Calculated properties

Calculations on As18Se49S33 glass with r2SCAN with HSE06's shift (remark: a learned potential made the glass; this method failed a lab check: Tauc gap, between like materials) yield a computed Eg (Tauc) of 1.66 eV.